Simulation summary

r2SCAN+D3(BJ) predicts that neutral v$_\text{N}$ (site 1 of 3) in Ga$_6$N$_3$P$_2$As [Pm, monoclinic] (cell size N$_{atoms}$ = 24) has a density of states within about 0.4 eV of the Fermi level of 0.113 states/eV per atom.
HSE06 predicts that Cd$_\text{Ga}$ in Sc$_2$Ni$_4$GaGe$_3$ [P$\bar{4}$m2, tetragonal] (1 in every 4 substituted) has a density of states within about 0.4 eV of the Fermi level of 0.451 states/eV per atom.
OFR2 predicts that Hg2BiSbAs2 [Pc] (2 + 2 superlattice) (remark: doubtful: the k-mesh, or the interpolation on it, may be too coarse) has a density of states within about 0.4 eV of the Fermi level of 0.259 states/eV per atom.
PBEsol gives Ru$_\text{Fe}$ in FeIr$_2$Pt [I$\bar{4}$m2, tetragonal] (1 in every 8 substituted) a density of states within about 0.4 eV of the Fermi level of 1.081 states/eV per atom, a spin polarisation near the Fermi level of -8.95 %, a net spin moment of the cell of 20.93 μB and a largest spin moment on one atom of 2.809 μB.
r2SCAN+SOC gives In8N5As3 [P3m1] a density of states within about 0.4 eV of the Fermi level of 0.084 states/eV per atom.
rVV10 predicts that Al$_\text{Sn}$ in HfTaSn$_2$S$_8$ [C2/m, monoclinic] (1 in every 4 substituted) has a density of states within about 0.4 eV of the Fermi level of 0.372 states/eV per atom.
PBEsol predicts that HfCo$_2$NiSi$_5$ [P3m1, trigonal] has a density of states within about 0.4 eV of the Fermi level of 0.382 states/eV per atom.
OFR2 predicts that Rh$_\text{Co}$ in LaCo$_2$ [Fd$\bar{3}$m, cubic] (6.25% Rh substitution) has a density of states within about 0.4 eV of the Fermi level of 1.006 states/eV per atom, a spin polarisation near the Fermi level of -42.53 %, a net spin moment of the cell of 9.611 μB and a largest spin moment on one atom of 0.841 μB.
PBEsol gives a vanadium-on-titanium substitution in TiNb$_2$Ga$_4$ [I4/mmm, tetragonal] (1 in every 4 substituted) a density of states within about 0.4 eV of the Fermi level of 0.452 states/eV per atom, a spin polarisation near the Fermi level of 9.37 %, a net spin moment of the cell of 1.009 μB and a largest spin moment on one atom of 1.458 μB.
r2SCAN+SOC gives neutral La$_\text{i}$ in ordered La$_3$GeTe$_{1.5}$S$_{0.5}$ [P$\bar{1}$, triclinic] (cell size N$_{atoms}$ = 36) a density of states within about 0.4 eV of the Fermi level of 0.439 states/eV per atom.
PBEsol predicts that Hf$_3$Ta$_3$NbC$_7$ [P1, triclinic] (remark: doubtful: it relaxed to a cell whose proportions differ from the given one's by over 8%) has a density of states within about 0.4 eV of the Fermi level of 0.274 states/eV per atom.
rev-vdW-DF2 gives Mo$_\text{Nb}$ in WC-type NbN (25% Mo substitution) a density of states within about 0.4 eV of the Fermi level of 0.273 states/eV per atom.